Calculated properties

| Compound | Space group | Case | Functional | Remark | Result |
|---|---|---|---|---|---|
| C | Fd-3m | Ga on a lattice site | DD-RSH-CAM | - | 0–0 transition energy for electron capture starting from charge state 0 4.31 eV; average phonon energy for electron capture in charge state 0 139 meV |
| K2UPuS4 | P2/m | - | r2SCAN+rVV10 | - | ωp 0.72 eV; rms electron group velocity at EF 1.21 ×10⁵ m/s; min. plasma freq. 0.09 eV; largest intraband plasma frequency 1.11 eV |
| Na3Sr2TaO6 | C2/m | for T = 600 K | DFT (r2SCAN) | - | κ_lat (a axis) 2.8 W/mK; κL along b 2.4 W/mK; c-axis lattice thermal conductivity 2.0 W/mK |
| ordered MgIn0.25Ga3.75 | P4/mmm | - | DFT (r2SCAN) | - | In 5s projected DOS at the Fermi level (states/eV per In atom) 0.11; In 5p projected DOS at the Fermi level (states/eV per In atom) 0.19; Ga 4s projected DOS at the Fermi level (states/eV per Ga atom) 0.10; Ga 4p projected DOS at the Fermi level (states/eV per Ga atom) 0.26 |
| AlF3 | Im-3 | positive charge carriers (holes) | r2SCAN + spin-orbit coupling | The holes are so heavy that they may hop rather than move in bands, which the calculation assumes | Seebeck coefficient at 300 K and a carrier concentration of 1e+18 cm⁻³ 823 μV K⁻¹; Seebeck coefficient at 300 K and a carrier concentration of 1e+19 cm⁻³ 624 μV K⁻¹; Seebeck coefficient at 300 K and a carrier concentration of 1e+20 cm⁻³ 427 μV K⁻¹; Seebeck coefficient at 300 K and a carrier concentration of 1e+21 cm⁻³ 234 μV K⁻¹ |
| HfTiGe | I4/mmm | - | DFT (r2SCAN) | - | largest sphere-integrated spin magnetic moment 0.71 Bohr magnetons |
| CaRhSn3 | I4mm | - | DFT (r2SCAN) | - | average Bader volume of Ca 16.1 Å^3; average Bader volume of Rh 24.9 Å^3; average Bader volume of Sn 27.9 Å^3 |
| Sc3AgGa2 | P-3m1 | - | DFT (r2SCAN) | - | scandium 3d occupation number per atom 1.9; band center ε_3d − EF of occupied Sc states -1.87 eV; silver 4d occupation number per atom 9.7; band center ε_4d − EF of occupied Ag states -5.41 eV; gallium 4s occupation number per atom 1.3; band center ε_4s − EF of occupied Ga states -6.60 eV |
| ScCu2Zn2Ga2 | C2/m | - | DFT (r2SCAN) | - | hyperbolic window width 0.00 eV; absorptive part ε2 of the interband dielectric function averaged from 800 to 2500 nm 38 |
| Na3Ag3P2 | R-3m | - | DFT (r2SCAN) | - | average electron effective mass 0.22 m0 |
| WSbBi | I4/mmm | - | hybrid DFT (HSE06) | doubtful: it includes the strain energy of another functional's geometry | formation enthalpy 0.23 eV/atom |
| ZrN | P-62m | - | DFT-PBEsol | - | electronic DOS in a window of about ±0.2 eV centered on the Fermi energy 0.680 states/eV per atom |
| Pb2Mn2CrO9 | P-1 | - | r2SCAN+U | - | 44 component of the elastic stiffness tensor in Voigt notation 19.7 GPa; 55 component of the elastic stiffness tensor in Voigt notation 26.5 GPa; 66 component of the elastic stiffness tensor in Voigt notation 56.0 GPa; 14 component of the elastic stiffness tensor in Voigt notation 0.5 GPa; 15 component of the elastic stiffness tensor in Voigt notation -2.6 GPa; 16 component of the elastic stiffness tensor in Voigt notation -0.7 GPa |
| CdSiSb2 | - | (110) film, about 9 Å thick (on the ordered crystal's own axes), with Bi for the outermost Sb | DFT-PBEsol | - | electron affinity (EA) 4.25 eV |
| LiGeSe2 | P-1 | Cl on Se's site, site 2i at 0.26 0.66 0.07 | r2SCAN with HSE06 band edges | further charges may be stable | (1-/1+) level relative to the valence band maximum 1.32 eV; (1-/1+) level's depth below the conduction band minimum 0.75 eV |
| Ag2InGaSeTe3 | Cm | ordered Cm structure with 50% unlike-atom pairs | DFT-PBEsol | - | relative energy vs. the P1 ordering with 67% heteroatomic pairs 24.75 meV per atom |
| FrRb4H5 | Immm | (100) surface plane, 4.2 Å thick film | hybrid DFT (HSE06) | - | surface ionisation energy 3.80 eV |
| LaSn | Cmcm | - | DFT (r2SCAN) | - | electronic DOS in a window of about ±0.2 eV centered on the Fermi energy 0.743 states/eV per atom; mean carrier speed at the Fermi energy 3.535 10⁵ m/s; direction-averaged ωp 2.850 eV; (ρλ)_avg over directions 23.97 10⁻¹⁶ Ω m² |
| Ti3Ir2Pt | P4/mmm | biaxially strained by +1.2% in the (001) plane | PET-OMAD-S (machine-learned potential) | - | lowest zone-centre optic mode frequency (negative when imaginary) 58.34 cm^-1 |
| Sc2MnRh5B2 | P4/mbm | (100) surface, ending in MnRh over Rh | DFT (r2SCAN) | - | work function Φ 3.67 eV |
| BaSr2(AsO4)2 | R-3m | holes | HSE06 + spin-orbit coupling | The holes are so heavy that they may hop rather than move in bands, which the calculation assumes | largest ratio of power factor to scattering time at 300 K 16 ×10¹⁰ W/(m K² s); largest ratio of power factor to scattering time at 600 K 19 ×10¹⁰ W/(m K² s); largest ratio of power factor to scattering time at 900 K 20 ×10¹⁰ W/(m K² s) |
| Lu3ScB8 | P6/mmm | biaxially strained by -1% in the (11-20) plane | hybrid DFT (HSE06) | - | calculated energy gap 0.00 eV |
| ordered Cd0.5Zn0.5Pd | Fm-3m | - | optB88-vdW | - | formation enthalpy -0.42 eV/atom |
| Ca4AcO(BO3)3 | Cm | - | DFT (r2SCAN) | - | hole mass along an axis tilted 13° from [101] 1.6 m0; effective hole mass parallel to b 1.8 m0; valence-band hole effective mass at an angle of 27° to c 4.9 m0 |
| VN3S2Cl2 | P-1 | - | r2SCAN+rVV10 | - | shear modulus 10.8 GPa; Young's modulus E 26.8 GPa; Poisson's ratio 0.25; crystal density 2.61 g cm⁻³; modulus of hydrostatic compression 17.0 GPa; A^U 1.9 |
| Sr5Ru2N6 | C2/c | - | DFT (r2SCAN) | - | V/N 17.7 Å3/atom |
| Re(10-11) (P63/mmc)/Ru2Si(001) (Pnma) | - | - | r2SCAN+rVV10 | - | work of separation per unit area 5.67 J m-2; minimum atom–atom distance between film and substrate 2.42 angstrom; work function difference (Re minus Ru2Si) 0.42 eV |
| BaSO4 | Pnma | - | hybrid DFT (HSE06) | - | calculated minimum direct energy gap 8.18 eV; calculated Eg (with SOC) 8.13 eV |
| Sr2MgZn6 | P-3m1 | - | DFT (r2SCAN) | - | Sr 4d projected DOS at the Fermi level (states/eV per Sr atom) 0.83; Zn 3d projected DOS at the Fermi level (states/eV per Zn atom) 0.006 |
| La4PdIn | F-43m | - | DFT (r2SCAN) | metallic, and in good metals electrons carry most of the heat | B/G 2.86; longitudinal elastic wave velocity (vl) 3.13 km s⁻¹; transverse speed of sound 1.53 km s⁻¹; vm 1.72 km s⁻¹; TD 162 K; minimum lattice thermal conductivity 0.35 W/mK |
| SbSeS5 | P1 | - | hybrid DFT (HSE06) | - | calculated minimum direct energy gap 2.41 eV; calculated Eg (with SOC) 2.35 eV; calculated direct band gap with SOC 2.35 eV |
| CuCoS4 | P21/c | - | DFT (r2SCAN) | - | on-site magnetic moment m_Cu -0.11 Bohr magnetons; on-site magnetic moment m_Co 0.78 Bohr magnetons |